First-principles data

Task: estimate the r²SCAN result for BCa2Ni9 (space group No. 191).
Answer: unit cell volume 307.7 Å³ and number of formula units Z 2

Q: What does DFT-LDA give for CuNi3S4 (space group No. 215)?
A: The volume of the unit cell (8 atoms) is 118.0 Å³.

Q: What does GGA-PBE give for Ni2AlSb (space group P4mm)?
A: The unit cell volume is 60.04 Å³, the number of atoms in the cell is 4 and the volume per atom is 15.01 Å³.

Q: What does r²SCAN give for GePt4 (space group No. 63)?
A: The volume of the conventional unit cell is 313.2 Å³, the number of formula units Z is 4 and the volume per atom is 15.66 Å³.

Q: What does GGA-PBEsol give for CaO6Sb2Sn (space group No. 146)?
A: The volume of the conventional unit cell (hexagonal axes) is 470.6 Å³ and the number of atoms in the cell is 30.

Q: What does r²SCAN give for GaGeMn2 (space group No. 107)?
A: The cell volume V (8 atoms) is 125.5 Å³.

Task: estimate the r²SCAN result for Ge2Pd3Rh (space group No. 26).
Answer: conventional cell volume 176.8 Å³, number of formula units Z 2 and volume per atom 14.73 Å³

Q: What does revPBE give for Ag2Sc (space group No. 139)?
A: The unit cell volume is 117.3 Å³ and the number of atoms in the cell is 6.

Task: estimate the r²SCAN result for Al2Ga3 (space group No. 2).
Answer: unit cell volume 169.8 Å³ and number of formula units Z 2

Q: What does r²SCAN+rVV10 give for NiTeSe5 (space group Immm)?
A: The unit cell volume (Z = 2) is 309.7 Å³.

Task: estimate the WC result for AgI2Tl (space group No. 140).
Answer: unit cell volume 508.8 Å³ and number of formula units Z 4

Q: What does r²SCANh give for Bi4O7 (space group No. 63)?
A: The cell volume V (44 atoms) is 653.0 Å³.

Task: estimate the r²SCAN result for AgNi3Ti8 (space group No. 123).
Answer: volume of the unit cell 181.6 Å³ and number of atoms in the cell 12

Q: What does r²SCAN+rVV10 give for BiGeO6Ta (space group No. 2)?
A: The unit cell volume (Z = 2) is 232.6 Å³.

Task: estimate the AM05 result for ordered CdW0.5Mo0.5N2 (space group No. 187).
Answer: unit-cell volume 89.84 Å³ and number of atoms in the cell 8

Task: estimate the r²SCAN result for L21 AlNbRu2.
Answer: unit-cell volume 233.1 Å³ and number of formula units Z 4